Simulation summary

When AlLiMg₂S₄ (space group Pmn2₁) is calculated with DFT (PBE), the mass density is 2.01 g/cc, the ΔE vs. competing phases is 2 meV atom⁻¹ and the E_coh is 3.90 eV/atom.
We ran DFT (PBE) on B₁₂MgS₆ (space group R3̄m) (NSP calculation) and found that its mass density is 2.43 g/cc and its E_coh is 5.31 eV/atom.
When K2NaGdCl6 (space group I4/m) is calculated with r2SCAN+rVV10, the mass density is 2.77 g/cc, the ΔE vs. competing phases is 43 meV atom⁻¹ and the E_coh is 3.95 eV/atom.
We ran r2SCAN+rVV10 on AgKS (space group Fddd) and found that its mass density is 3.54 g/cc, its ΔE vs. competing phases is 74 meV atom⁻¹ and its E_coh is 3.10 eV/atom.
We ran DFT (r2SCAN) on AuK₄Li (space group P4/nmm) (NSP calculation) and found that its mass density is 1.83 g/cc, its E_coh is 1.54 eV/atom and its total density of states (TDOS) at EF is 0.573 per eV per atom.
We ran DFT (r2SCAN) on K3Te7 (space group Cmmm) and found that its mass density is 4.25 g/cc, its E_coh is 2.44 eV/atom and its total density of states (TDOS) at EF is 0.431 per eV per atom.
When BH₄KO₄ (space group I4₁/a) is calculated with r2SCAN+rVV10, the mass density is 2.16 g/cc, the ΔE vs. competing phases is 44 meV atom⁻¹ and the E_coh is 4.43 eV/atom.
We ran DFT (r2SCAN) on beta-BaCu₂S₂ and found that its mass density is 5.72 g/cc, its ΔE vs. competing phases is 12 meV atom⁻¹ and its E_coh is 4.25 eV/atom.
We ran DFT (r2SCAN) on CoRh2H8 (space group P4/mmm) and found that its mass density is 6.56 g/cc, its E_coh is 3.09 eV/atom and its total density of states (TDOS) at EF is 0.172 per eV per atom.
When Hf2PI2 (space group R-3m) is calculated with optB86b-vdW, the mass density is 8.22 g/cc and the total density of states (TDOS) at EF is 0.25 per eV per atom.
We ran r2SCAN+rVV10 on B₂Ir₃Th (space group P6/mmm) and found that its mass density is 16.62 g/cc, its ΔE vs. competing phases is 4 meV atom⁻¹, its E_coh is 7.70 eV/atom and its total density of states (TDOS) at EF is 0.30 per eV per atom.
We ran DFT (PBE) on chromium tantalate (space group I4₁md) and found that its mass density is 7.42 g/cc, its ΔE vs. competing phases is 6 meV atom⁻¹ and its E_coh is 6.60 eV/atom.
We ran r2SCAN+rVV10 on Mn2TaAs2F3 (space group Cm) and found that its mass density is 6.37 g/cc and its E_coh is 4.62 eV/atom.
We ran DFT (r2SCAN) on Ni₃Sn (space group Pmmn) and found that its mass density is 9.76 g/cc, its ΔE vs. competing phases is 14 meV atom⁻¹, its E_coh is 4.43 eV/atom and its total density of states (TDOS) at EF is 0.57 per eV per atom.
We ran DFT (r2SCAN) on CrCs₃F₅ (space group P4/mbm) and found that its mass density is 4.60 g/cc, its ΔE vs. competing phases is 53 meV atom⁻¹ and its E_coh is 4.00 eV/atom.
When AgMo (space group P4/nmm) is calculated with DFT (PBEsol), the mass density is 10.45 g/cc, the average nearest-neighbor distance is 2.668 Å, the lattice constant a is 3.246 Å, the cell parameter along the c axis is 6.152 Å and the average distance from the Ag site to its 8 nearest neighbors is 2.801 Å.
We ran DFT (r2SCAN) on CNb₂Si₃Zr₃ (space group P6₃/mcm) and found that its mass density is 6.39 g/cc, its ΔE vs. competing phases is 2 meV atom⁻¹, its E_coh is 6.66 eV/atom and its total density of states (TDOS) at EF is 0.18 per eV per atom.
When FNb₂S₄Sb₂ (space group R3̄m) is calculated with vdW-DF-cx, the mass density is 5.39 g/cc, the ΔE vs. competing phases is 89 meV atom⁻¹ and the total density of states (TDOS) at EF is 0.40 per eV per atom.
We ran r2SCAN+rVV10 on BaCdI₄ (space group I4₁/a) and found that its mass density is 4.94 g/cc, its ΔE vs. competing phases is 32 meV atom⁻¹ and its E_coh is 2.93 eV/atom.
We ran r2SCAN+rVV10 on barium hydroxide (space group C2) and found that its mass density is 4.26 g/cc, its ΔE vs. competing phases is 44 meV atom⁻¹ and its E_coh is 4.46 eV/atom. As measured, Ba(OH)2 (phase not stated) has a density of 4.5 g/cm³ (powder, relative density).
We ran DFT (r2SCAN) on AlCaPt (space group Cmcm) and found that its mass density is 7.14 g/cc, its ΔE vs. competing phases is 62 meV atom⁻¹, its E_coh is 4.76 eV/atom and its total density of states (TDOS) at EF is 0.46 per eV per atom.
When BaBr₆InLu (space group P3̄1c) is calculated with DFT (PBE), the mass density is 4.08 g/cc, the ΔE vs. competing phases is 21 meV atom⁻¹ and the E_coh is 3.56 eV/atom.
When Cl₃K₂Tl (space group Immm) is calculated with r2SCAN+rVV10, the mass density is 3.48 g/cc, the ΔE vs. competing phases is 13 meV atom⁻¹ and the E_coh is 3.27 eV/atom.
We ran DFT (r2SCAN) on Ti4PtBi2 (space group I4/mcm) and found that its mass density is 9.25 g/cc, its E_coh is 4.62 eV/atom and its total density of states (TDOS) at EF is 0.54 per eV per atom.